When In4AsPSb2 [I-4] is calculated with GAM, the volume of the unit cell is 530.9 Å³ and the number of formula units Z is 2.
We ran DFT-r2SCAN on Li12SiCl16 [I-43m] and found that its volume of the unit cell is 1092 Å³ and its number of formula units Z is 2.